Q: What does PET-OMAD-S (machine-learned potential) give for Mg₇Se₅Te₂ [R3m]?
A: The unit cell volume (hexagonal axes) is 1179 Å³ and the number of atoms in the cell is 42.

Q: What does r2SCAN+rVV10 give for K7O2I2Cl [I4/mmm]?
A: The volume of the conventional unit cell (Z = 2) is 730.8 Å³.

Q: What does DFT (PBEsol) give for Na₂S₄TaV [P6̄m2]?
A: The volume of the conventional unit cell is 133.6 Å³, the number of atoms in the cell is 8 and the volume per atom is 16.70 Å³.

Task: estimate the r2SCAN meta-GGA result for rutile titanium dioxide [P4₂/mnm].
Answer: conventional cell volume (Z = 2) 62.70 Å³ and volume per atom 10.45 Å³

Q: What does DFT (PBEsol) give for wulfenite (lead molybdate) [I4₁/a]?
A: The unit cell volume is 353.1 Å³ and the number of formula units Z is 4.

Task: estimate the r2SCAN meta-GGA result for Ge₄PbSi [Cc].
Answer: volume of the unit cell 596.0 Å³, number of atoms in the cell 24 and volume per atom 24.83 Å³

Task: estimate the r2SCAN meta-GGA result for BiO₂₄P₆Ta₃ [R3].
Answer: unit cell volume (hexagonal axes) 1488 Å³ and number of formula units Z 3

Task: estimate the DFT (PBE) result for Cu3Au-type MnNi₃.
Answer: cell volume (4 atoms) 45.34 Å³ and volume per atom 11.33 Å³

Q: What does optB88-vdW give for KO₄Rb₂Tc [I4̄]?
A: The unit-cell volume (16 atoms) is 319.2 Å³ and the volume per atom is 19.95 Å³.

Task: estimate the DFT (PBEsol) result for Ge₂NiPt₃Si₂ [Pm].
Answer: cell volume 118.3 Å³, number of atoms in the cell 8 and volume per atom 14.78 Å³

Q: What does r2SCAN meta-GGA give for beta-Ni3Sb [Fm-3m]?
A: The conventional cell volume is 201.8 Å³ and the number of formula units Z is 4.

Task: estimate the HSE06 hybrid DFT result for PbSn₂Te₃ [P3̄m1].
Answer: cell volume 197.3 Å³ and number of formula units Z 1

Task: estimate the r2SCAN meta-GGA result for Ca3Zn2Si2 [C2/m].
Answer: volume of the conventional unit cell (14 atoms) 320.2 Å³

Q: What does PET-OMat-S (machine-learned potential) give for Cd₃Hg₂S₄Se [I4̄m2]?
A: The unit-cell volume is 544.0 Å³, the number of formula units Z is 2 and the volume per atom is 27.20 Å³.

Q: What does SCAN give for L12 yttrium trialuminide?
A: The unit cell volume (Z = 1) is 76.27 Å³.

Task: estimate the PET-MAD-S 1.6 (machine-learned potential) result for GeO₄Si [Cmmm].
Answer: cell volume V 102.4 Å³ and number of formula units Z 2